Ca₂Bi₂Se₅ (space group No. 164), at 600 K; r2SCAN+rVV10; lattice component of thermal conductivity (κ_l): 1.2 W/(m K); isotopically pure lattice thermal conductivity: 1.2 W/(m K); κ_L at 100 nm grain size: 1.0 W/(m K); phonon thermal diffusivity D_ph: 0.84 mm²/s; ρc_v: 1.48 MJ/(m³ K); mode-heat-capacity-weighted average anharmonic linewidth as a percentage of frequency: 4.5
Ir₆Ga₅Al (space group No. 71); r²SCAN; worst-axis ρ_0λ: 19.9 ×10⁻¹⁶ Ω m²
Zn₃SbBr₃ (space group No. 6); r2SCAN+rVV10 shifted to the HSE06 gap; refractive index n (λ → ∞): 2.23; electronic contribution to the dielectric constant: 4.99; real part of the complex refractive index at 589 nm: 2.40; double refraction at long wavelengths: 0.068; birefringence at 589 nm: 0.081; optical absorption edge at 1 μm⁻¹ (direct transitions only): 2.67 eV
Fm-3m Ni(111) on P63/mmc SrCuAs(0001); r2SCAN+rVV10; shortest film–substrate distance: 2.92 Å; interface dipole (ID): 2.76 eV
Cr₂Ni₉Cu (space group No. 123); r²SCAN; volume per atom: 10.9 Å3/atom
Cs₂K₅O₂Br₃ (space group No. 139); HSE06; calculated band-gap energy: 2.41 eV
Ba₂SrCu₃O₆ (space group No. 12), +2.4% biaxial strain in the (100) plane; HSE06; N(E) within ~0.4 eV of E_F: 0.153 states/eV per atom; strain energy E_s: 11.21 meV atom⁻¹; half-trace of the in-plane stress tensor (compression negative): 4.992 GPa
KOsTeO₆ (space group No. 149); r²SCAN; electron DOS mass m_de: 4.5 m₀; effective density of states in the conduction band at room temperature: 2.4e+20 cm⁻³; energy separation to the next conduction band of the same spin: 0.54 eV; hole effective mass m_h*: 4.6 m₀; effective hole mass for density of states calculations: 7.2 m₀; N_v at room temperature: 4.9e+20 cm⁻³